At the r2SCAN+rVV10 level, C2H6F3NOSi (space group P21/c) shows an electron density of states mass of 1.7 m_e, an effective density of conduction states at 300 K of 5.6e+19 per cm³, a distance to the next conduction band of 0.09 eV, a hole mass of 26 m_e, a hole density of states mass of 18 m_e and an effective density of valence states at 300 K of 2e+21 per cm³.
According to DFT (r2SCAN), ZrSnF6 (space group Fm-3m) has an electron density of states mass of 3.7 m_e, an effective density of conduction states at 300 K of 1.8e+20 per cm³, a distance to the next conduction band of 0.18 eV, a hole mass of 0.83 m_e, a hole density of states mass of 2.0 m_e and an effective density of valence states at 300 K of 7.1e+19 per cm³.